{"compound": "theta-Al2O3", "space_group": "C2/m, no. 12", "system": "defect pair of the O vacancy and a Mg atom occupying an Al lattice site", "method": "DFT-r2SCAN", "transition level ε(−1/+1) measured from the VBM [eV]": 2.88}
{"compound": "wurtzite AlN", "space_group": "P63mc, no. 186", "system": "interstitial As atom", "method": "DD-RSH-CAM", "acceptor ionization energy (−1/0) [eV]": 4.00, "transition level ε(−1/0) measured down from the CBM [eV]": 2.47, "transition level ε(−3/−1) measured from the VBM [eV]": 6.35, "transition level ε(−3/−1) measured down from the CBM [eV]": 0.12}